Co2Pd2Pt in Immm
functional: r²SCAN
volume: 13.7 Å³/atom